At the rev-vdW-DF2 level, monoclinic HfZrSn2S8 in P2/m shows a cell volume V of 273.6 Å³ and a number of atoms in the cell of 12.
At the SevenNet-l3i5 (machine-learned potential) level, monoclinic Ti2WC2 in Cm shows a unit cell volume of 119.6 Å³ and a number of formula units Z of 2.
At the PBEsol level, orthorhombic Ga5Al3P8 in Amm2 shows a volume of the conventional unit cell (32 atoms) of 647.4 Å³.
According to CHGNet 0.3.0 (machine-learned potential), Sr2ReRhO6 in R-3 has a volume of the unit cell (hexagonal axes, 30 atoms) of 379.1 Å³ and a volume per atom of 12.64 Å³.
At the PET-OMat-S (machine-learned potential) level, tetragonal Ag2CdGeS4 in I-42m shows a volume of the unit cell of 377.7 Å³, a number of formula units Z of 2 and a volume per atom of 23.61 Å³.
According to r2SCAN, cubic Ti6PdAu in Pm-3 has a cell volume (8 atoms) of 130.2 Å³.
According to r2SCAN, MnCoSn in Cmcm has a unit-cell volume of 180.6 Å³ and a number of atoms in the cell of 12.
At the r2SCAN level, CaNi5Ge3 in Cmcm shows a unit cell volume (Z = 4) of 522.7 Å³ and a volume per atom of 14.52 Å³.